* 3C-SiC (F4̄3m), Hᵢ: HSE06 net magnetic moment of the defect with charge +1 0 μB, net magnetic moment of the defect with charge -1 0 μB